Simulation summary

r2SCAN run on Ag2HgSiS4 (space group I-42m) finished: crystal density = 5.31 g/cm3, decomposition energy ΔEd (compound minus competing phases) = 11 meV/atom, cohesive energy per atom = 3.24 eV/atom
r2SCAN run on WTa2Si6 (space group C222, #21) finished: crystal density = 9.39 g/cm3, decomposition energy ΔEd (compound minus competing phases) = 30 meV/atom, cohesive energy per atom = 6.13 eV/atom, N(EF) = 0.25 per eV per atom
r2SCAN run on In2AgCuBa4O8 (space group I4/mmm, #139) finished: crystal density = 5.868 g/cm3, mean NN distance = 2.159 Å, a-axis length = 5.636 Å, lattice parameter c = 19.21 Å, average distance from the In site to its 2 nearest neighbors = 2.014 Å
r2SCAN run on Mo4CdS8 (space group P63/mmc, #194) finished: crystal density = 3.97 g/cm3, decomposition energy ΔEd (compound minus competing phases) = 92 meV/atom, cohesive energy per atom = 4.46 eV/atom